DFT results

## CdI2-type PdTe2
rev-vdW-DF2 results
cell volume V (Z = 1): 74.16 Å³
volume per atom: 24.72 Å³

## Ni3InN (Pm-3m)
r2SCAN+rVV10 results
unit cell volume (Z = 1): 55.95 Å³

## YPt7Ge2 (#139)
r2SCAN results
volume of the conventional unit cell: 336.6 Å³
number of formula units Z: 2
volume per atom: 16.83 Å³

## Hf2GeSi3 (#5)
MACE-MPA-0 (machine-learned potential) results
cell volume: 198.3 Å³
number of atoms in the cell: 12

## BiSiTe3 (P-31m)
r2SCAN+rVV10 results
volume of the conventional unit cell: 336.6 Å³
number of formula units Z: 2

## HfTi2AuC (#123)
r2SCAN results
unit cell volume: 77.45 Å³
number of atoms in the cell: 5

## D019 Fe3Ge (P63/mmc)
LDA results
unit-cell volume (8 atoms): 86.39 Å³

## WNi12In3 (#123)
r2SCAN results
cell volume V (16 atoms): 197.4 Å³

## Cs2LiInCl6 (#225)
SevenNet-l3i5 (machine-learned potential) results
unit-cell volume (Z = 4): 1157 Å³

## BaIrIn2 (Cmcm)
r2SCAN+rVV10 results
cell volume V (Z = 4): 411.0 Å³
volume per atom: 25.69 Å³

## hexagonal WSi2 (P6222)
PET-OMat-S+D3(BJ) (machine-learned potential) results
cell volume V (9 atoms): 118.8 Å³

## wurtzite CdSe
BLYP+D3(BJ) results
unit cell volume: 116.3 Å³
number of formula units Z: 2
volume per atom: 29.08 Å³